First-principles data

We ran GGA-PBE on K3CrS4 [Fmm2] and found that its density is 2.16 g/cm³, its energy above competing phases is -13 meV/atom, its cohesive energy is 3.33 eV/atom and its states at Fermi level is 0.67 per eV per atom.
When MnFe2V3O12 [Cc] is calculated with r²SCAN+U, the density is 4.52 g/cm³.
When BaSi(BO3)2 [R-3] is calculated with r²SCAN, the density is 4.26 g/cm³, the energy above competing phases is 102 meV/atom and the cohesive energy is 6.49 eV/atom.
We ran r²SCAN on LiSi4C2N3 [Cmc2_1] and found that its density is 3.10 g/cm³, its energy above competing phases is 34 meV/atom and its cohesive energy is 5.86 eV/atom.
We ran r²SCAN on SiB3 [P2/m] and found that its density is 2.47 g/cm³, its energy above competing phases is -21 meV/atom and its cohesive energy is 5.85 eV/atom. When SiB3 (phase not stated) is measured, the density is 2.52 g/cm³ (orthorhombic).
We ran r²SCAN on VAuAl [P63/mmc] and found that its density is 9.66 g/cm³, its cohesive energy is 4.29 eV/atom and its states at Fermi level is 0.60 per eV per atom.
We ran r²SCAN on BiGaO3 [Cm] and found that its density is 8.30 g/cm³, its energy above competing phases is 27 meV/atom and its cohesive energy is 4.37 eV/atom.
When Ti2B2N [R-3m] is calculated with r²SCAN, the density is 4.88 g/cm³, the cohesive energy is 6.68 eV/atom and the states at Fermi level is 0.34 per eV per atom.